1. In4AuPd5 [P4/mmm]: r2SCAN meta-GGA (remark: metallic, and in good metals electrons carry most of the heat) B/G 4.54, longitudinal sound velocity 3.97 km s⁻¹, transverse acoustic velocity 1.64 km s⁻¹, average elastic wave velocity vm 1.85 km s⁻¹, Debye temperature 214 K, κL,min 0.61 W/(m K)